First-principles data

DFT-HSE06 gives HgGa2Si6Se2 (R-3m) a complexity factor of the electrons in HSE06 of 8.7, an electron mass in HSE06, in the lightest direction of 0.24 mₑ, an electron mass in HSE06, in the heaviest direction of 4.66 mₑ, a least vertical distance from the electrons' band to the next, near its edge, in HSE06 of 0.25 eV, an assured complexity factor of the electrons in HSE06 of 8.7 and an assured density-of-states mass of the electrons in HSE06 of 1.46 mₑ.
DFT-HSE06 predicts that Ag1 In1 S2 (Pna2₁, #33) has a complexity factor of the electrons in HSE06 of 0.9, an electron mass in HSE06, in the lightest direction of 0.16 mₑ, an electron mass in HSE06, in the heaviest direction of 0.18 mₑ, a least vertical distance from the electrons' band to the next, near its edge, in HSE06 of 1.41 eV, an assured complexity factor of the electrons in HSE06 of 0.9 and an assured density-of-states mass of the electrons in HSE06 of 0.17 mₑ.
DFT-HSE06 predicts that As1 Zn1 (Pbca, #61) has a complexity factor of the electrons in HSE06 of 7.5, an electron mass in HSE06, in the lightest direction of 0.19 mₑ, an electron mass in HSE06, in the heaviest direction of 0.22 mₑ, a least vertical distance from the electrons' band to the next, near its edge, in HSE06 of 0.29 eV, an assured complexity factor of the electrons in HSE06 of 7.5 and an assured density-of-states mass of the electrons in HSE06 of 0.79 mₑ.
DFT-HSE06 predicts that Mg2SnS4 (Pnma) has a complexity factor of the electrons in HSE06 of 1.1, an electron mass in HSE06, in the lightest direction of 0.38 mₑ, an electron mass in HSE06, in the heaviest direction of 0.81 mₑ, a least vertical distance from the electrons' band to the next, near its edge, in HSE06 of 0.03 eV, an assured complexity factor of the electrons in HSE06 of 0.9 and an assured density-of-states mass of the electrons in HSE06 of 0.34 mₑ.